Simulation summary

MgZnSeS (space group No. 160), T = 300 K by r²SCAN => κph 17 W/(m K), isotope-pure lattice thermal conductivity (LTC) 18 W/(m K), lattice contribution to the thermal conductivity with 100 nm grains 8.8 W/(m K), thermal diffusivity α (lattice only) 10 mm²/s, volumetric specific heat at constant volume 1.66 MJ/(m³ K), Cv-weighted anharmonic phonon linewidth as % of frequency 0.96
DySBr (space group No. 59), T = 300 K by r2SCAN+rVV10 => lattice contribution to the thermal conductivity parallel to a 5.1 W/(m K), lattice thermal conductivity along [010] 4.5 W/(m K), phonon thermal conductivity parallel to c 0.55 W/(m K)
Sr2BiInO6 (space group No. 14), T = 600 K by r²SCAN => κph 1.9 W/(m K), isotope-pure lattice thermal conductivity (LTC) 1.9 W/(m K), lattice contribution to the thermal conductivity with 100 nm grains 1.7 W/(m K), thermal diffusivity α (lattice only) 0.70 mm²/s, volumetric specific heat at constant volume 2.77 MJ/(m³ K), Cv-weighted anharmonic phonon linewidth as % of frequency 7.8
orthorhombic neodymium cobaltate, T = 300 K by r2SCAN+U => lattice contribution to the thermal conductivity parallel to a 6.4 W/(m K), lattice thermal conductivity along [010] 5.7 W/(m K), phonon thermal conductivity parallel to c 7.5 W/(m K)
Ba2CaTe3 (space group No. 164), T = 600 K by r2SCAN+rVV10 => κph 1.8 W/(m K), isotope-pure lattice thermal conductivity (LTC) 1.9 W/(m K), lattice contribution to the thermal conductivity with 100 nm grains 1.5 W/(m K), thermal diffusivity α (lattice only) 1.8 mm²/s, volumetric specific heat at constant volume 1.05 MJ/(m³ K), Cv-weighted anharmonic phonon linewidth as % of frequency 3.4
Sr2ZnP2 (space group Ibam), at 300 K by r2SCAN+rVV10 => κph 2.9 W/(m K), isotope-pure lattice thermal conductivity (LTC) 2.9 W/(m K), lattice contribution to the thermal conductivity with 100 nm grains 1.9 W/(m K), thermal diffusivity α (lattice only) 1.8 mm²/s, volumetric specific heat at constant volume 1.58 MJ/(m³ K), Cv-weighted anharmonic phonon linewidth as % of frequency 2.4
Dy3GaS6 (space group No. 36), T = 600 K by r²SCAN => lattice contribution to the thermal conductivity parallel to a 1.8 W/(m K), lattice thermal conductivity along [010] 1.4 W/(m K), phonon thermal conductivity parallel to c 1.9 W/(m K)
PtIn6Ga2O8 (space group No. 225), T = 300 K by r²SCAN => κph 12 W/(m K), isotope-pure lattice thermal conductivity (LTC) 12 W/(m K), lattice contribution to the thermal conductivity with 100 nm grains 5.1 W/(m K), thermal diffusivity α (lattice only) 4.9 mm²/s, volumetric specific heat at constant volume 2.34 MJ/(m³ K), Cv-weighted anharmonic phonon linewidth as % of frequency 2.1